- Tl6SBr4 (P4/mnc, no. 128): r²SCAN+rVV10 mean on-site force constant Φ_ii of Tl 31 N/m, mean on-site force constant Φ_ii of S 64 N/m, mean on-site force constant Φ_ii of Br 29 N/m
- Ca4SbNTe (Cmcm): r²SCAN+rVV10 mean on-site force constant Φ_ii of Ca 87 N/m, mean on-site force constant Φ_ii of Sb 79 N/m, mean on-site force constant Φ_ii of N 129 N/m, mean on-site force constant Φ_ii of Te 67 N/m
- C22H12MnO8 (P-1, no. 2): r²SCAN+rVV10 mean on-site force constant Φ_ii of Mn 131 N/m, mean on-site force constant Φ_ii of H 226 N/m, mean on-site force constant Φ_ii of C 792 N/m, mean on-site force constant Φ_ii of O 448 N/m
- Al2Ga2As2O9 (Pbam, no. 55): r²SCAN mean on-site force constant Φ_ii of Ga 366 N/m, mean on-site force constant Φ_ii of Al 329 N/m, mean on-site force constant Φ_ii of As 367 N/m, mean on-site force constant Φ_ii of O 272 N/m